{"formula": "tetragonal MnTiMoO₆", "sg": "P4₂nm", "xc": "HSE06", "theoretical energy gap [eV]": 1.3}
{"formula": "CaAgScTe3", "sg": "C2/m", "xc": "r2SCAN+rVV10", "shear modulus [GPa]": 22.2, "Young's modulus (Y) [GPa]": 57.9, "ν": 0.30, "crystal density [g/cc]": 5.65, "inverse volume compressibility [GPa]": 48.9, "universal anisotropy factor AU": 0.20}
{"formula": "tetragonal Sr₂Pt₃AuZn₄", "sg": "P4̄m2", "xc": "r2SCAN", "cell volume per atom [Å³/atom]": 20}
{"formula": "tetragonal Al₂GeTe₄", "sg": "I4̄", "xc": "HSE06+SOC", "relaxation-time-normalized electrical conductivity of the undoped crystal parallel to the a axis at 600 K [×10¹⁸ per Ω m s]": 0.0030, "relaxation-time-normalized electrical conductivity of the undoped crystal parallel to the a axis at 900 K [×10¹⁸ per Ω m s]": 0.089, "conductivity-to-relaxation-time ratio (undoped, c direction, 600 K) [×10¹⁸ per Ω m s]": 0.00037, "conductivity-to-relaxation-time ratio (undoped, c direction, 900 K) [×10¹⁸ per Ω m s]": 0.010}